Simulation summary

Ac2CoInO6 in R-3
functional: r2SCAN+U
conventional cell volume (hexagonal axes): 389.4 Å³
number of atoms in the cell: 30

Cs2PbBi2 in Ibam
functional: r2SCAN+rVV10
cell volume V (Z = 4): 1005 Å³

Ta5Sb3As in Cm
functional: DFT (PBEsol)
conventional cell volume (18 atoms): 356.2 Å³

Pb4Gd3BiO14 in R-3m
functional: r2SCAN meta-GGA
unit-cell volume (hexagonal axes, Z = 3): 941.2 Å³

ScGa2AlN4 in P-42m
functional: r2SCAN meta-GGA
unit cell volume (8 atoms): 95.33 Å³

Mg2NiCu in Fm-3m
functional: optPBE-vdW
volume of the conventional unit cell (16 atoms): 239.0 Å³
volume per atom: 14.94 Å³

orthorhombic SiS2 in Ibam
functional: optB88-vdW
volume of the unit cell (Z = 4): 293.9 Å³

half-Heusler ErNiSb in F-43m
functional: N12
unit-cell volume: 247.6 Å³
number of formula units Z: 4
volume per atom: 20.63 Å³

YB2C2 in P4/mbm
functional: r2SCAN meta-GGA
conventional cell volume (Z = 2): 102.2 Å³

Co6PdPt in P-6m2
functional: r2SCAN meta-GGA
unit cell volume (Z = 1): 95.52 Å³

Rb6TeSF2 in Fm-3m
functional: DFT (PBEsol)
cell volume: 1243 Å³
number of atoms in the cell: 40
volume per atom: 31.08 Å³

Mn6ZnGe in P-6m2
functional: DFT (PBEsol)
volume of the conventional unit cell (Z = 1): 89.76 Å³